First-principles data

HISS gives the (110) surface of Co3Al in Fm-3m (4.0 Å film) (remark: doubtful: the cells may be in different spin or electronic states, so their differences needn't come from the stated change) a density of states within about 0.2 eV of the Fermi energy of 0.273 states/eV per atom, a degree of spin polarisation around E$_{F}$ of 13.01 % and a largest single-site spin moment (m$_{max}$) of 2.122 μ_B.
WC gives Fe$_{3}$N$_{8}$ in #166 (spins parallel) a largest single-site spin moment (m$_{max}$) of 1.046 μ_B.